Simulation summary

Crystal	Symmetry	System	Method	Remark	Result
Au2 Ni1 Zn1	Pmmm, orthorhombic	-	HSE06	-	lowest optical phonon at the zone centre (negative if imaginary) 68.69 cm⁻¹
cubic BaS(100)/rhombohedral BaGeF6(10-10)	-	-	r2SCAN+rVV10	-	work of separation 0.268 J/m²; shortest distance across 2.83 Å; interface dipole -0.297 eV
glassy O0.5714In0.1429Ga0.1429Zn0.1429	-	chromium on the indium site (Cr_In), site-averaged	HSE06	this method failed its lab check; a learned potential made the glass	transition level above valence band (+3/+1) 0.57 eV; transition level below conduction band (+3/+1) 2.13 eV
F1 P2 Sr3	C2/c, monoclinic	P 2p core level, reference: CoP, in space group 62	r²SCAN	-	binding energy from the valence band top 126.91 eV; binding energy shift -2.59 eV; initial state part of the shift -3.24 eV; screening part of the shift 0.65 eV
Cs3 Se6 Sr2 U1	C2/m, monoclinic	at a temperature of 300 K	r2SCAN+rVV10	-	median free path (heat carriers) 24 nm; median speed (heat carriers) 1.6 km/s; median lifetime (heat carriers) 13 ps
K2MnF5·H2O	P21/m, monoclinic	-	r2SCAN with spin–orbit coupling	-	magnetic anisotropy constant 0.62 MJ/m³; magnetic anisotropy energy 0.57 meV per magnetic atom
Be1 Te1	R-3m, rhombohedral	at a temperature of 600 K	r2SCAN+rVV10	-	frequency below which heat is carried (50%) 56 cm-1; frequency below which heat is carried (90%) 104 cm-1
Bi2InS4I	C2/m	-	BLYP	doubtful: it includes the strain energy of another functional's geometry	formation energy -0.36 eV/atom